Computed values

Compound  Symmetry  Theory  Remark  Net moment [μB/formula unit]
LaYGa  P4/nmm, tetragonal  r²SCAN  -  1.07
V2OF5  P1, triclinic  r²SCAN  -  3.00
SrHf2O5  Amm2  r²SCAN  -  0.00
CoGeTeO6  P-421m, tetragonal  r2SCAN+U  -  0.00
InRuF4  P-43m, cubic  PBEsol  another spin order may be lower  3.48
BiB2O4F  P32, trigonal  HSE06  -  0.00
Nb3S2  I4/mmm, tetragonal  r2SCAN+rVV10  -  0.00
chalcopyrite CdGeAs2  I-42d  r2SCAN+rVV10  -  0.00